rhombohedral Ca13In6F43 (R3, #146)
functional: r2SCAN
In–F nearest-neighbor distance: 2.14 Å
Ca–F nearest-neighbor distance: 2.29 Å

orthorhombic Co3Ni (Pmm2, #25)
functional: r2SCAN
nearest-neighbour spacing d(Co–Co): 2.45 Å
Co–Ni nearest-neighbor distance: 2.46 Å

rhombohedral Ac2ZnCoO6 (R-3, #148)
functional: r2SCAN+U
Co–O nearest-neighbor distance: 1.89 Å
Zn–O nearest-neighbor distance: 2.04 Å
Ac–O nearest-neighbor distance: 2.66 Å

monoclinic Na2LiTl3I6 (C2/m, #12)
functional: r2SCAN+rVV10
Li–I nearest-neighbor distance: 3.05 Å
Na–I nearest-neighbor distance: 3.19 Å
Tl–I nearest-neighbor distance: 3.45 Å

cubic Sc6Zn2CO (Fm-3m, #225)
functional: r2SCAN
Sc–C nearest-neighbor distance: 2.20 Å
Sc–O nearest-neighbor distance: 2.22 Å
Sc–Zn nearest-neighbor distance: 3.12 Å

orthorhombic FePd2Te2 (Ibam, #72)
functional: r2SCAN
nearest-neighbour spacing d(Fe–Fe): 2.40 Å
Pd–Te nearest-neighbor distance: 2.68 Å

monoclinic Eu2ZnNiO6 (P2_1/c, #14)
functional: r2SCAN+U
Ni–O nearest-neighbor distance: 1.87 Å
Zn–O nearest-neighbor distance: 2.02 Å
Eu–O nearest-neighbor distance: 2.32 Å

tetragonal FeRh2Al3 (P4/mmm, #123)
functional: r2SCAN
Fe–Al nearest-neighbor distance: 2.54 Å
Rh–Al nearest-neighbor distance: 2.57 Å

monoclinic KLuAgTe3 (P2_1/m, #11)
functional: r2SCAN+rVV10
Ag–Te nearest-neighbor distance: 2.78 Å
Lu–Te nearest-neighbor distance: 2.99 Å
K–Te nearest-neighbor distance: 3.49 Å

trigonal BaGaCr2O8 (P-3, #147)
functional: r2SCAN+U
Cr–O nearest-neighbor distance: 1.64 Å
Ga–O nearest-neighbor distance: 1.95 Å
Ba–O nearest-neighbor distance: 2.91 Å

CoO2 (C2/m)
functional: r2SCAN+U+rVV10
Co–O nearest-neighbor distance: 1.86 Å

monoclinic TiCu6Zn (C2/m, #12)
functional: r2SCAN
nearest-neighbour spacing d(Cu–Cu): 2.53 Å
Cu–Zn nearest-neighbor distance: 2.55 Å
Ti–Cu nearest-neighbor distance: 2.59 Å

monoclinic Ti2V4In3N3 (C2/c, #15)
functional: r2SCAN
Ti–N nearest-neighbor distance: 2.05 Å
V–N nearest-neighbor distance: 2.05 Å
Ti–In nearest-neighbor distance: 2.93 Å

trigonal Li5AtCl4 (P3m1, #156)
functional: r2SCAN
Li–Cl nearest-neighbor distance: 2.35 Å
Li–At nearest-neighbor distance: 2.72 Å

orthorhombic TaMoS4 (Cmm2, #35)
functional: r2SCAN+rVV10
Mo–S nearest-neighbor distance: 2.42 Å
Ta–S nearest-neighbor distance: 2.44 Å

orthorhombic MgFeO3 (Pnma, #62)
functional: r2SCAN+U
Fe–O nearest-neighbor distance: 1.91 Å
Mg–O nearest-neighbor distance: 2.05 Å

cubic K2AgCuF6 (Fm-3m, #225)
functional: r2SCAN+U
Cu–F nearest-neighbor distance: 1.93 Å
Ag–F nearest-neighbor distance: 2.26 Å
K–F nearest-neighbor distance: 2.96 Å

Co3AlSi5 (C2/c)
functional: r2SCAN
Co–Si nearest-neighbor distance: 2.28 Å
Co–Al nearest-neighbor distance: 2.34 Å

LuNiGa (Pnma)
functional: r2SCAN
Ni–Ga nearest-neighbor distance: 2.45 Å
Lu–Ni nearest-neighbor distance: 2.78 Å

Ba2Mg4InGe3 (P-4m2)
functional: r2SCAN
Mg–Ge nearest-neighbor distance: 2.68 Å
Mg–In nearest-neighbor distance: 2.87 Å
Ba–Ge nearest-neighbor distance: 3.57 Å

monoclinic Li2FeP2O7 (P2_1, #4)
functional: r2SCAN+U
P–O nearest-neighbor distance: 1.51 Å
Li–O nearest-neighbor distance: 1.90 Å
Fe–O nearest-neighbor distance: 2.04 Å

alpha-NaHg
functional: r2SCAN
nearest-neighbour spacing d(Hg–Hg): 3.01 Å
Na–Hg nearest-neighbor distance: 3.11 Å

monoclinic Ag(BF4)2 (C2/m, #12)
functional: r2SCAN+rVV10
B–F nearest-neighbor distance: 1.35 Å
Ag–F nearest-neighbor distance: 2.07 Å

monoclinic Mg3Sc4Se8 (C2/m, #12)
functional: r2SCAN
Mg–Se nearest-neighbor distance: 2.70 Å
Sc–Se nearest-neighbor distance: 2.71 Å